According to DFT-PBE, rhombohedral Fe-Ni compound Fe2Ni3 (space group R-3m) has a net moment per formula unit of 6.87 μB.

According to DFT-r2SCAN, orthorhombic lithium aluminum hydride (space group Pnc2) has a magnetic moment per formula unit of 0.00 μB.

At the DFT-HSE06 level, orthorhombic BeB2C2 (space group Imm2) shows a magnetic moment of 0.00 μB per formula unit.

According to DFT-r2SCAN, cubic strontium lanthanum iron oxide Sr2LaFeO6 (space group Fm-3m) (remark: not the ground state) has a net moment per formula unit of 3.0 μB.

At the DFT-PBEsol level, Y2VAu3 (space group R-3m) (remark: another spin order may be lower) shows a total magnetic moment of 2.91 μB per formula unit.

According to r2SCAN+U, ZnV3O8 (space group Iba2) (remark: the magnetic order is undecided) has a total spin moment per formula unit of 1.00 μB.

According to DFT-PBEsol, cubic Ta-Ga compound TaGa4 (space group Im-3m) has a net moment of 0.00 μB/formula unit.

At the r2SCAN+U level, monoclinic potassium barium uranium oxide K3Ba2UO6 (space group C2/m) shows a net magnetic moment of 1.00 μB per formula unit.